First-principles data

## Y3Mg3PtCuAg (P-6)
r2SCAN meta-GGA results
spectral width of the indefinite-permittivity range: 0.00 eV
average interband contribution to Im(ε) in the 800–2500 nm range: 39

## tetragonal Tc2RaP2 (I4/mmm)
r2SCAN meta-GGA results
spectral width of the indefinite-permittivity range: 0.00 eV
average interband contribution to Im(ε) in the 800–2500 nm range: 18

## Y2Ir3ZnSi4 (P-4m2)
r2SCAN meta-GGA results
spectral width of the indefinite-permittivity range: 0.00 eV
average interband contribution to Im(ε) in the 800–2500 nm range: 40

## monoclinic SnY5Te5 (C2/m)
r²SCAN+rVV10 results
spectral width of the indefinite-permittivity range: 0.00 eV
average interband contribution to Im(ε) in the 800–2500 nm range: 3.5

## Nb4WMo3 (P4/mmm)
r2SCAN meta-GGA results
spectral width of the indefinite-permittivity range: 0.00 eV
average interband contribution to Im(ε) in the 800–2500 nm range: 31

## orthorhombic SnNi2Ca2 (Immm)
r2SCAN meta-GGA results
spectral width of the indefinite-permittivity range: 0.00 eV
average interband contribution to Im(ε) in the 800–2500 nm range: 27

## monoclinic AuAg3La4 (Pm)
r2SCAN meta-GGA results
spectral width of the indefinite-permittivity range: 0.00 eV
average interband contribution to Im(ε) in the 800–2500 nm range: 44

## hexagonal Ti3Zr4 (P6_3/m)
r2SCAN meta-GGA results
spectral width of the indefinite-permittivity range: 0.00 eV
average interband contribution to Im(ε) in the 800–2500 nm range: 56

## monoclinic PtRh6V2 (C2/m)
r2SCAN meta-GGA results
spectral width of the indefinite-permittivity range: 0.00 eV
average interband contribution to Im(ε) in the 800–2500 nm range: 100

## orthorhombic Sc6NiS4 (Cmcm)
r2SCAN meta-GGA results
spectral width of the indefinite-permittivity range: 0.00 eV
average interband contribution to Im(ε) in the 800–2500 nm range: 33

## orthorhombic GaCu4Ca (Cmmm)
r2SCAN meta-GGA results
spectral width of the indefinite-permittivity range: 0.00 eV
average interband contribution to Im(ε) in the 800–2500 nm range: 25

## La2MgAg4Zn3 (P-4m2)
r2SCAN meta-GGA results
spectral width of the indefinite-permittivity range: 0.00 eV
average interband contribution to Im(ε) in the 800–2500 nm range: 36

## orthorhombic Ni6B2As (Immm)
r2SCAN meta-GGA results
spectral width of the indefinite-permittivity range: 0.00 eV
average interband contribution to Im(ε) in the 800–2500 nm range: 47

## orthorhombic Ag3MgBa2 (Fmmm)
r2SCAN meta-GGA results
spectral width of the indefinite-permittivity range: 0.00 eV
average interband contribution to Im(ε) in the 800–2500 nm range: 25

## trigonal Sn2PtIr (P-3m1)
r2SCAN meta-GGA results
spectral width of the indefinite-permittivity range: 0.00 eV
average interband contribution to Im(ε) in the 800–2500 nm range: 11

## Y2MnAl3 (R-3m)
r2SCAN meta-GGA results
spectral width of the indefinite-permittivity range: 0.00 eV
average interband contribution to Im(ε) in the 800–2500 nm range: 35